Simulation summary

Sn3P4 (P-43m) by r2SCAN+rVV10 → magnetic moment 0.00 μB/formula unit
RbTlPaBr6 (P-31c) by r2SCAN+rVV10 → total spin moment 1.00 μB per formula unit